Within r²SCAN, Ca4ZnIn3 (P4/mmm) is found to have a bulk modulus B_0 of 38 GPa.